Computed values

Crystal	Symmetry	System	Method	Remark	Result
hexagonal Ca$_{2}$NbIr$_{3}$	P6$_{3}$/mmc, #194	-	r²SCAN	-	electronic density of states at the Fermi level N(E$_{F}$) 0.54 per eV per atom
triclinic CaGd$_{4}$O$_{7}$	P$\bar{1}$, #2	Ca and Gd on each other's sites, charge: 0	r²SCAN	-	energy required to interchange two atoms on nearby lattice sites 0.05 eV
tetragonal Cu$_{10}$Mn$_{2}$Sb$_{4}$S$_{13}$	I$\bar{4}$2m, #121	-	r²SCAN	-	average spin moment per Mn atom including induced moments 4.92 Bohr magnetons
monoclinic AgVOF$_{4}$	P2$_{1}$/c, #14	(100) surface, outermost layer F, subsurface AgO	r²SCAN	-	surface energy σ 0.25 J/m^2
rhombohedral ZnAl$_{10}$O$_{16}$	R3m, #160	$\mathrm{Mg_{Al}}$ center, 3a site at (0, 0, 0.62)	r2SCAN with HSE06 band edges	further charges may be stable	PL FWHM (300 K, electron capture, initial charge 0) 0.79 eV
monoclinic nickel monoaluminide	C2/m, #12	-	r²SCAN	-	reflectivity for light of wavelength 450 nm 39 %; reflectivity for light of wavelength 550 nm 50 %; reflectivity for light of wavelength 633 nm 56 %; reflectivity for light of wavelength 650 nm 57 %
LaTa2N4	Cmcm	-	r²SCAN	-	hyperbolic bandwidth 0.67 eV; average interband contribution to Im(ε) in the 800–2500 nm range 3.9
orthorhombic MgCdAs$_{4}$	F222, #22	(100) surface	r²SCAN	perhaps lowered by a distortion	surface energy σ 0.63 J/m^2
tetragonal Nb$_{6}$PdPt	I4/mmm, #139	-	r²SCAN	-	orbital-resolved DOS at E$_{F}$ for Nb 4d (eV⁻¹ per Nb atom) 1.04; orbital-resolved DOS at E$_{F}$ for Pd 4d (eV⁻¹ per Pd atom) 0.53; orbital-resolved DOS at E$_{F}$ for Pt 5d (eV⁻¹ per Pt atom) 0.41
LiTlCl4	P-42c	-	r2SCAN+rVV10	-	E(VB) − E(VB−1) 0.00 eV
triclinic LuMoO$_{4}$Br	P$\bar{1}$, #2	-0.8% axial strain in the [001] direction	PBEsol	-	lowest zone-centre optic mode frequency (negative when imaginary) 43.87 cm⁻¹
Ca2PtAu3Al4	P-4m2	-	r²SCAN	-	interband imaginary permittivity ε″ at 3 eV 6.0; interband imaginary permittivity ε″ at 5 eV 5.6
cubic AgCr$_{2}$Se$_{4}$	Fd$\bar{3}$m, #227	-	r²SCAN	-	saturation magnetisation μ_0M_s 0.41 T; spin polarization of the density of states at the Fermi level 47 %
tetragonal BaIrSnGe$_{2}$	I4mm, #107	-	r²SCAN	-	V$_{zz}$(Ge) 16.2 ×10²¹ V/m²; germanium electric field gradient (EFG) asymmetry parameter 0.14; modulus of the germanium nuclear quadrupole coupling e²Qq/h 76.9 MHz; highest-frequency Ge NQR line 12.8 MHz
rhombohedral dirhodium trioxide	R$\bar{3}$c, #167	at a temperature of 300 K	r²SCAN	-	cubic anharmonic force as a percentage of the harmonic force at classical thermal displacements 12; 4ph percentage of the scattering rate of heat-carrying modes 2; tunnelling contribution as a percentage of thermal conductivity 0.00
HfO(SO4)	Pnma	-	r²SCAN	-	E above hull 8 meV/atom; atomisation energy per atom 5.78 eV/atom; density 4.35 g/cm^3; formation energy E$_{f}$ calculated with spin–orbit coupling (SOC) -2.420 eV/atom